Simulation summary

formula  symmetry  functional  volume of the unit cell (8 atoms) [Å³]  volume per atom [Å³]
ZnAg2SiTe3S  P1  PBEsol  212.0  26.50